Simulation summary

Task: estimate the r²SCAN with HSE06 band edges result for a N-on-O antisite defect in trigonal Sm2O2(CN2) (P-3m1).
Answer: emission FWHM at 300 K for electron capture in charge state 0 0.56 eV

Q: What does RPA@r²SCAN give for hexagonal AuCu (P-6m2)?
A: The ΔH_f is 0.01 eV/atom.
Experimentally, AuCu (AuCu I, P4/mmm) has a formation enthalpy of -17.9 kJ/mol (298 K).

Task: estimate the r2SCAN meta-GGA result for orthorhombic HfZr3Co4 (Pmmm).
Answer: shear modulus G 71.4 GPa, Young's modulus (Y) 182 GPa, Poisson ratio 0.28, D_calc 8.72 g cm⁻³, bulk modulus −V(∂P/∂V) 137 GPa and A_U 0.01

Q: What does r²SCAN with spin–orbit coupling give for Y3O2F5 (Pnma)?
A: The bandgap (r2SCAN, SOC included) is 6.49 eV.

Q: What does HSE06 with spin–orbit coupling give for the Mg0.25Cd0.75Se–Al0.1875In0.8125As heterointerface, (110) orientation, at the in-plane lattice constant of InAs?
A: The valence band lineup (Mg0.25Cd0.75Se measured from Al0.1875In0.8125As) is -0.982 eV, the calculated band gap of Mg0.25Cd0.75Se is 1.837 eV and the calculated band gap of Al0.1875In0.8125As is 0.537 eV.

Q: What does r2SCAN meta-GGA give for monoclinic Ba2PtAs2 (C2/m)?
A: The lattice parameter a is 12.17 Å, the b lattice parameter is 4.301 Å and the c-axis lattice parameter is 11.70 Å.

Q: What does r2SCAN meta-GGA give for CaPuO2Br (P21/m)?
A: The Pu-site μ_spin magnitude (incl. SOC) is 4.00 Bohr magnetons.

Task: estimate the r²SCAN+U result for rhombohedral NdMn3V4O12 (R-3) (remark: 4f levels left out).
Answer: energy above hull (E_hull) 30 meV/atom, D_calc 5.62 g cm⁻³ and net magnetisation without the 4f contribution 20.00 μB per formula unit

Task: estimate the r²SCAN+U result for K2UI2Br4 (C2/m).
Answer: I 5p-band center vs. VBM (occupied states) -1.08 eV, bromine 4p occupation number per atom 5.4 and Br 4p-band center vs. VBM (occupied states) -1.98 eV

Q: What does AM05 give for orthorhombic InGa2BP3Sb (Amm2)?
A: The In3BP3Sb–Ga3BP3Sb mixing energy (Amm2 endmembers as reference) is 1.067 meV/atom.

Task: estimate the r²SCAN+U shifted to the HSE06 gap result for trigonal Sr3Ti2VO8 (P-3m1).
Answer: ordinary index n_o at 589 nm (E ⊥ c) 2.21 and index of refraction for c-polarized light (589 nm) 2.25

Task: estimate the PET-OMAD-S (machine-learned potential) result for MgNiP (P4/nmm).
Answer: bulk elastic modulus 106 GPa

Task: estimate the r2SCAN meta-GGA result for tetragonal La5Au4In (P4/mmm).
Answer: spectral reflectance R(λ) at 450 nm 51 %, spectral reflectance R(λ) at 550 nm 63 %, spectral reflectance R(λ) at 633 nm 60 % and spectral reflectance R(λ) at 650 nm 59 %

Task: estimate the r2SCAN meta-GGA result for monoclinic Na4Sn3F10 (C2/c).
Answer: conduction-band density-of-states effective mass 3.7 m0, effective density of states in the conduction band at 300 K 1.8e+20 cm^-3, energy separation to the next conduction band 0.00 eV, hole mass 3.5 m0, m*_DOS,h 5.5 m0 and VB effective density of states at 300 K 3.2e+20 cm^-3

Q: What does r²SCAN with spin–orbit coupling give for orthorhombic MgScRhO4 (Imma)?
A: The undoped electrical conductivity over relaxation time along the a axis at 900 K is 0.0012 ×10¹⁸ per Ω m s, the undoped electrical conductivity over relaxation time along the b axis at 900 K is 0.0015 ×10¹⁸ per Ω m s and the c-axis electrical conductivity per relaxation time σ/τ of the undoped material at 900 K is 0.0014 ×10¹⁸ per Ω m s.

Q: What does a learned potential give for amorphous Se0.532Sb0.24Te0.178Ge0.05?
A: The mass density ρ_m is 5.098 g cm⁻³ and the atomic number density is 31.471 atoms/nm³.